First-principles data

When Cs3BP2 (C2/c, monoclinic) is calculated with r2SCAN+rVV10, the shear modulus is 7.5 GPa, the Young's modulus is 19.7 GPa, the Poisson ratio is 0.31, the density is 3.62 g/cm³, the hydrostatic bulk modulus is 17.6 GPa and the universal anisotropy index is 0.51. When Cs3BP2 (phase not stated) is measured, the density is 3.548 g/cm³ (single crystal, calculated from X-ray cell). We ran r²SCAN on Ti4GaSi7 (I-4m2, tetragonal) and found that its shear modulus is 115 GPa, its Young's modulus is 269 GPa, its Poisson ratio is 0.17, its density is 4.41 g/cm³, its hydrostatic bulk modulus is 133 GPa and its universal anisotropy index is 0.24. We ran r2SCAN+rVV10 on Y5PSe5 (C2/m, monoclinic) and found that its shear modulus is 45.2 GPa, its Young's modulus is 112 GPa, its Poisson ratio is 0.24, its density is 5.19 g/cm³, its hydrostatic bulk modulus is 71.3 GPa and its universal anisotropy index is 0.99. When Hf2FePt (P4/mmm, tetragonal) is calculated with r²SCAN, the shear modulus is 56.0 GPa, the Young's modulus is 151 GPa, the Poisson ratio is 0.35, the density is 14.8 g/cm³, the hydrostatic bulk modulus is 170 GPa and the universal anisotropy index is 0.02. When PrZn11 (I4_1/amd, tetragonal) is calculated with r²SCAN, the shear modulus is 58.1 GPa, the Young's modulus is 145 GPa, the Poisson ratio is 0.24, the density is 7.65 g/cm³, the hydrostatic bulk modulus is 94.2 GPa and the universal anisotropy index is 0.04. In experiments on it, the density is 7.35 g/cm³ (BaCd11 type, X-ray density, X-ray powder diffraction). We ran r²SCAN on SrSc4Pd5 (P4/mmm, tetragonal) and found that its shear modulus is 36.6 GPa, its Young's modulus is 97.5 GPa, its Poisson ratio is 0.33, its density is 6.91 g/cm³, its hydrostatic bulk modulus is 96.1 GPa and its universal anisotropy index is 0.18. We ran r²SCAN on Zr4Ga5Al (P4/m) and found that its shear modulus is 69.5 GPa, its Young's modulus is 170 GPa, its Poisson ratio is 0.23, its density is 6.68 g/cm³, its hydrostatic bulk modulus is 104 GPa and its universal anisotropy index is 0.35. When Sr3Fe2O4Cl2 (I4/mmm, tetragonal) is calculated with r2SCAN+U, the shear modulus is 43.8 GPa, the Young's modulus is 110 GPa, the Poisson ratio is 0.26, the density is 4.62 g/cm³, the hydrostatic bulk modulus is 66.5 GPa and the universal anisotropy index is 1.2. We ran r²SCAN on Mn2Ni3As (R-3m) and found that its shear modulus is 83.0 GPa, its Young's modulus is 212 GPa, its Poisson ratio is 0.28, its density is 7.90 g/cm³, its hydrostatic bulk modulus is 156 GPa and its universal anisotropy index is 0.18. When CoRuIr2 (P4/mmm, tetragonal) is calculated with r²SCAN, the shear modulus is 192 GPa, the Young's modulus is 478 GPa, the Poisson ratio is 0.24, the density is 17 g/cm³, the hydrostatic bulk modulus is 310 GPa and the universal anisotropy index is 0.42. When BeSnN2 (Pna2_1, orthorhombic) is calculated with r²SCAN, the shear modulus is 104 GPa, the Young's modulus is 258 GPa, the Poisson ratio is 0.25, the density is 5.91 g/cm³, the hydrostatic bulk modulus is 169 GPa and the universal anisotropy index is 0.06. We ran r²SCAN on V2CoNiIr2Al2 (P-4m2, tetragonal) and found that its shear modulus is 71.5 GPa, its Young's modulus is 194 GPa, its Poisson ratio is 0.36, its density is 10.5 g/cm³, its hydrostatic bulk modulus is 224 GPa and its universal anisotropy index is 5.5. We ran r²SCAN on Ti5AgZn6 (Immm, orthorhombic) and found that its shear modulus is 49.4 GPa, its Young's modulus is 129 GPa, its Poisson ratio is 0.31, its density is 6.63 g/cm³, its hydrostatic bulk modulus is 112 GPa and its universal anisotropy index is 3.3. When Cr2FeRhN (Pmm2, orthorhombic) is calculated with r²SCAN, the shear modulus is 95.6 GPa, the Young's modulus is 242 GPa, the Poisson ratio is 0.26, the density is 7.79 g/cm³, the hydrostatic bulk modulus is 170 GPa and the universal anisotropy index is 0.15. When HfFeNi4 (F-43m, cubic) is calculated with r²SCAN, the shear modulus is 86 GPa. When ReCo5 (Pmmn, orthorhombic) is calculated with r²SCAN, the shear modulus is 114 GPa and the Young's modulus is 295 GPa.